Mg2Zn4S3Te3 [P3m1] by PET-OMAD-S (machine-learned potential) -> Hill shear modulus 20.33 GPa, VRH Young's modulus 54.01 GPa, stiffness matrix element C11 81.90 GPa, stiffness matrix element C12 39.16 GPa, stiffness matrix element C13 32.81 GPa, stiffness matrix element C33 99.80 GPa
CuNb₂O₆ [P1̄, no. 2] by MACE-MPA-0 (machine-learned potential) (remark: not the ground state) -> Hill shear modulus 45.48 GPa, VRH Young's modulus 117.4 GPa, ν_VRH 0.291, longitudinal sound velocity vl (polycrystalline) 5.618 km s⁻¹, polycrystalline shear wave velocity 3.052 km s⁻¹, Debye characteristic temperature from elastic data 430.6 K
SrCaMo₂O₈ [I4̄, no. 82] by PET-OMAD-S (machine-learned potential) -> Hill shear modulus 33.64 GPa, VRH Young's modulus 87.73 GPa, maximum zone-centre vibrational frequency of the computational cell 871.0 cm⁻¹, mixing energy relative to CaMoO₄ and SrMoO₄ in the I41/a structure 6.863 meV per atom, ν_VRH 0.304, longitudinal sound velocity vl (polycrystalline) 5.112 km s⁻¹
MnAlSi [I4/mmm] by PET-OMat-S (machine-learned potential) -> Hill shear modulus 39.30 GPa, VRH Young's modulus 106.9 GPa, stiffness matrix element C11 214.3 GPa, stiffness matrix element C12 108.0 GPa, stiffness matrix element C13 69.10 GPa, stiffness matrix element C33 222.0 GPa
PtAuBi₃ [P2₁/m, no. 11] by PET-OMat-S (machine-learned potential) -> Hill shear modulus 9.82 GPa, VRH Young's modulus 27.44 GPa, ν_VRH 0.397, longitudinal sound velocity vl (polycrystalline) 2.142 km s⁻¹, polycrystalline shear wave velocity 0.886 km s⁻¹, Debye characteristic temperature from elastic data 99.43 K
Au₂CdO₄ [I4₁/a, no. 88] by MACE-MPA-0 (machine-learned potential) -> Hill shear modulus 38.12 GPa, VRH Young's modulus 101.7 GPa, stiffness matrix element C11 166.2 GPa, stiffness matrix element C12 79.10 GPa, stiffness matrix element C13 66.54 GPa, stiffness matrix element C33 164.3 GPa
BiSb₃P₄Te₄ [P1, no. 1] by rVV10 -> Hill shear modulus 8.93 GPa, VRH Young's modulus 23.23 GPa, ν_VRH 0.300
RbLi₂Bi [R3̄m, no. 166] by WC -> Hill shear modulus 11.50 GPa, VRH Young's modulus 27.45 GPa, stiffness matrix element C11 54.45 GPa, stiffness matrix element C12 8.09 GPa, stiffness matrix element C13 1.17 GPa
Cd₂Zn₂TeS₃ [Cm, no. 8] by MACE-MPA-0 (machine-learned potential) -> Hill shear modulus 19.11 GPa, VRH Young's modulus 50.98 GPa, ν_VRH 0.334, longitudinal sound velocity vl (polycrystalline) 4.016 km s⁻¹, polycrystalline shear wave velocity 2.007 km s⁻¹, Debye characteristic temperature from elastic data 228.2 K
Cd₇Se₆Te [R3m, no. 160] by MACE-MPA-0 (machine-learned potential) -> Hill shear modulus 12.85 GPa, VRH Young's modulus 34.68 GPa, stiffness matrix element C11 60.02 GPa, stiffness matrix element C12 29.70 GPa, stiffness matrix element C13 25.39 GPa, stiffness matrix element C33 63.60 GPa
Cd₂SeO [P4̄m2, no. 115] by PBEsol+U -> Hill shear modulus 13.64 GPa, VRH Young's modulus 38.39 GPa, stiffness matrix element C11 108.0 GPa, stiffness matrix element C12 75.36 GPa, stiffness matrix element C13 63.71 GPa, stiffness matrix element C33 62.71 GPa
Ni₂ZrGe₂ [P4/nmm, no. 129] by PET-OMat-S (machine-learned potential) -> Hill shear modulus 38.90 GPa, VRH Young's modulus 107.1 GPa, stiffness matrix element C11 174.8 GPa, stiffness matrix element C12 123.2 GPa, stiffness matrix element C13 131.3 GPa, stiffness matrix element C33 177.9 GPa
Sr2AgHg [Amm2] by PET-OMAD-S (machine-learned potential) -> Hill shear modulus 13.02 GPa, VRH Young's modulus 33.87 GPa, ν_VRH 0.300, longitudinal sound velocity vl (polycrystalline) 2.670 km s⁻¹, polycrystalline shear wave velocity 1.427 km s⁻¹, Debye characteristic temperature from elastic data 150.4 K
ZnSiO₃ [R3c, no. 161] by rigid-ion Morse (force field) -> Hill shear modulus 75.00 GPa, VRH Young's modulus 198.8 GPa, stiffness matrix element C11 406.5 GPa, stiffness matrix element C12 166.7 GPa, stiffness matrix element C13 73.42 GPa, stiffness matrix element C33 309.4 GPa
Sr₂Ag₂SeTeF₂ [Cmm2, no. 35] by SevenNet-0 (machine-learned potential) -> Hill shear modulus 16.11 GPa, VRH Young's modulus 43.42 GPa, maximum zone-centre vibrational frequency of the computational cell 268.1 cm⁻¹, relative energy vs. P4mm ordering 2.772 meV per atom, ν_VRH 0.347, longitudinal sound velocity vl (polycrystalline) 3.391 km s⁻¹
CrMnRh₄Al₂ [P4/mmm, no. 123] by GGA-PBEsol -> Hill shear modulus 96.96 GPa, VRH Young's modulus 253.0 GPa, stiffness matrix element C11 368.1 GPa, stiffness matrix element C12 102.3 GPa, stiffness matrix element C13 178.0 GPa, stiffness matrix element C33 292.3 GPa
MnBi₂FeO₆ [R3̄, no. 148] by MACE-MPA-0 (machine-learned potential) -> Hill shear modulus 45.63 GPa, VRH Young's modulus 119.6 GPa, stiffness matrix element C11 183.7 GPa, stiffness matrix element C12 98.84 GPa, stiffness matrix element C13 56.31 GPa, stiffness matrix element C33 164.8 GPa
Al₃Ga₃P₂As₄ [P3m1, no. 156] by GFN1-xTB (tight binding) -> Hill shear modulus 32.33 GPa, VRH Young's modulus 82.46 GPa, stiffness matrix element C11 109.8 GPa, stiffness matrix element C12 43.45 GPa, stiffness matrix element C13 29.23 GPa, stiffness matrix element C33 126.7 GPa
Ti2S [P63/mmc], on the lattice of Ti2Se by PET-MAD-S 1.6 (machine-learned potential) -> Hill shear modulus 69.38 GPa, VRH Young's modulus 170.1 GPa, stiffness matrix element C11 180.8 GPa, stiffness matrix element C12 50.32 GPa, stiffness matrix element C13 64.34 GPa, stiffness matrix element C33 216.1 GPa
Co₂Fe₃ [C2/m, no. 12] by MACE-MPA-0 (machine-learned potential) -> Hill shear modulus 92.18 GPa, VRH Young's modulus 240.9 GPa, ν_VRH 0.307, longitudinal sound velocity vl (polycrystalline) 6.385 km s⁻¹, polycrystalline shear wave velocity 3.372 km s⁻¹, Debye characteristic temperature from elastic data 494.5 K
Li2TeBr6 [P-31m] by MACE-MPA-0+D3(BJ) (machine-learned potential) -> Hill shear modulus 10.90 GPa, VRH Young's modulus 27.28 GPa, stiffness matrix element C11 41.74 GPa, stiffness matrix element C12 10.69 GPa, stiffness matrix element C13 7.33 GPa, stiffness matrix element C33 32.30 GPa
SrCaO₂ [I4₁/amd, no. 141] by MACE-MPA-0 (machine-learned potential) -> Hill shear modulus 63.56 GPa, VRH Young's modulus 155.2 GPa, stiffness matrix element C11 173.3 GPa, stiffness matrix element C12 48.11 GPa, stiffness matrix element C13 50.97 GPa, stiffness matrix element C33 186.8 GPa
Au₄Pb₄Bi₃Sb [P4̄3m, no. 215] by PET-OMAD-S (machine-learned potential) -> Hill shear modulus 6.13 GPa, VRH Young's modulus 17.84 GPa, maximum zone-centre vibrational frequency of the computational cell 113.0 cm⁻¹, mixing energy relative to AuPbSb and AuPbBi in the F4̄3m structure -3.352 meV per atom, ν_VRH 0.454
TaCl₃Br [C2/m, no. 12] by rVV10 -> Hill shear modulus 9.80 GPa, VRH Young's modulus 25.40 GPa, ν_VRH 0.296